Simulation summary

compound  space group  theory  result
AgAlSiO4  I-4  r2SCAN meta-GGA  min. optical phonon freq. at Γ (imag. as negative) 74.90 cm-1; coefficient of linear expansion at 300 K averaged over the three principal axes 6.768 ×10⁻⁶ K⁻¹; Grüneisen constant γ at 300 K 0.797; isobaric heat capacity at 300 K 118.51 J/(mol K); entropy (298.15 K) 134.33 J/(mol K)
WV2  Fd-3m  DFT (PBEsol)  min. optical phonon freq. at Γ (imag. as negative) 150.3 cm-1; coefficient of linear expansion at 300 K averaged over the three principal axes 5.378 ×10⁻⁶ K⁻¹; Grüneisen constant γ at 300 K 1.477; isobaric heat capacity at 300 K 69.39 J/(mol K); entropy (298.15 K) 83.79 J/(mol K)
Zr2S  P-3m1  r2SCAN meta-GGA  min. optical phonon freq. at Γ (imag. as negative) 125.0 cm-1; coefficient of linear expansion at 300 K averaged over the three principal axes 6.767 ×10⁻⁶ K⁻¹; linear thermal expansivity normal to the c-axis at 300 K 3.985 ×10⁻⁶ K⁻¹; linear thermal expansivity along c at 300 K 12.33 ×10⁻⁶ K⁻¹; Grüneisen constant γ at 300 K 1.371; isobaric heat capacity at 300 K 69.48 J/(mol K)
YCu2Sn  Fm-3m  DFT (PBEsol)  min. optical phonon freq. at Γ (imag. as negative) 114.1 cm-1; coefficient of linear expansion at 300 K averaged over the three principal axes 17.01 ×10⁻⁶ K⁻¹; Grüneisen constant γ at 300 K 2.195; isobaric heat capacity at 300 K 100.60 J/(mol K); entropy (298.15 K) 162.84 J/(mol K)